1. trigonal Hf2 N2 Y1 [No. 164]: r2SCAN volume of the conventional unit cell (Z = 1) 75.75 Å³
2. alpha′-CoFe: PET-OMat-S (machine-learned potential) cell volume 22.96 Å³, number of atoms in the cell 2
3. cubic Nb1 Rh1 Sb1 [No. 216]: r2SCAN unit cell volume 237.2 Å³, number of formula units Z 4
4. orthorhombic Cd1 Pb2 Sn4 Te8 Zn1 [No. 69]: PET-MAD-S 1.6 (machine-learned potential) volume of the unit cell 2008 Å³, number of atoms in the cell 64
5. tetragonal C1 Cr1 N1 Ti1 [No. 99]: SevenNet-l3i5 (machine-learned potential) unit cell volume (8 atoms) 75.42 Å³
6. tetragonal Al3 Fe4 [No. 139]: PET-OMat-S (machine-learned potential) unit cell volume (Z = 2) 175.3 Å³
7. orthorhombic Al1 Ni1 Zn1 [No. 47]: PBEsol cell volume (3 atoms) 43.91 Å³
8. Cs2SrSnGeSe4 [Cm]: r2SCAN volume of the conventional unit cell 613.9 Å³, number of atoms in the cell 18, volume per atom 34.11 Å³